At the DFT-PBEsol level, AgEu₂Pd₂ (#15) shows a mean distance from the Eu site to its 15 nearest neighbours of 3.353 Å.